Computed values

ScZnSn (P6_3/mmc, hexagonal)
functional: DFT (r2SCAN)
Eliashberg coupling constant λ: 0.12
relative contribution of the three lowest phonon branches to λ: 13 %
superconducting transition temperature: 0.00 K
anisotropic superconducting transition temperature: 0.00 K
γ (with electron-phonon mass enhancement): 1.4 mJ/(K² mol of formula units)
D(EF) including both spins: 0.17 per eV per atom

stumpflite (PtSb)
functional: PBEsol + spin-orbit coupling
Eliashberg coupling constant λ: 0.62
relative contribution of the three lowest phonon branches to λ: 55 %
superconducting transition temperature: 1.5 K
anisotropic superconducting transition temperature: 1.8 K
McMillan superconducting critical temperature: 1.7 K
Allen-Dynes superconducting critical temperature: 1.8 K
lab value: superconducting temperature = 2.1 K (B8_1)

Sc4As3S (Cmmm, orthorhombic)
functional: DFT (r2SCAN)
Eliashberg coupling constant λ: 0.19
relative contribution of the three lowest phonon branches to λ: 8 %
superconducting transition temperature: 0.00 K
anisotropic superconducting transition temperature: 0.00 K
γ (with electron-phonon mass enhancement): 5.3 mJ/(K² mol of formula units)
D(EF) including both spins: 0.24 per eV per atom

MnIr5 (Cmmm, orthorhombic)
functional: DFT (PBEsol)
spin-resolved e-ph coupling parameter λ (minority spin): 0.38
spin-resolved λtr for the minority channel: 0.39

V5RuSi2 (P-4m2, tetragonal)
functional: DFT (r2SCAN)
Eliashberg coupling constant λ: 0.41
relative contribution of the three lowest phonon branches to λ: 10 %
superconducting transition temperature: 0.76 K
anisotropic superconducting transition temperature: 0.79 K
McMillan superconducting critical temperature: 0.84 K
Allen-Dynes superconducting critical temperature: 0.85 K

Nb5N6 (P63/mcm)
functional: DFT (r2SCAN)
Eliashberg coupling constant λ: 1.17
relative contribution of the three lowest phonon branches to λ: 8 %
superconducting transition temperature: 23 K
anisotropic superconducting transition temperature: 23 K
McMillan superconducting critical temperature: 23 K
Allen-Dynes superconducting critical temperature: 25 K

Ca2ZrIr3 (P6_3/mmc, hexagonal)
functional: PBEsol + spin-orbit coupling
Eliashberg coupling constant λ: 1.34
relative contribution of the three lowest phonon branches to λ: 37 %
superconducting transition temperature: 9.9 K
anisotropic superconducting transition temperature: 10 K
McMillan superconducting critical temperature: 9.6 K
Allen-Dynes superconducting critical temperature: 10 K

L10 FeNi (P4/mmm, tetragonal)
functional: DFT (PBEsol)
spin-resolved e-ph coupling parameter λ (minority spin): 0.31
spin-resolved λtr for the minority channel: 0.34